According to HSE06+D3, xenon (#225) (at 4.5 gigapascals) has a cell parameter a of 5.516 angstrom, a calculated density of 5.197 g cm⁻³, an average nearest-neighbor distance ⟨d_NN⟩ of 3.900 angstrom and a mean bond length between the Xe site and its 12 nearest neighbours of 3.900 angstrom. In the lab, Xe (fcc, Fm-3m) at ambient pressure shows a density of 3.66 g/cm³ (88 K).
According to HSE06, Lu2Cu2SrPbS6 (#38) (-1.5% strain applied along the [100] axis) has a cell parameter a of 9.904 angstrom, a unit cell dimension b of 3.903 angstrom, a cell parameter along the c axis of 13.04 angstrom, a calculated density of 6.350 g cm⁻³, an average nearest-neighbor distance ⟨d_NN⟩ of 2.499 angstrom and a shortest center-to-vertex distance in the Sr coordination polyhedron of 2.974 angstrom.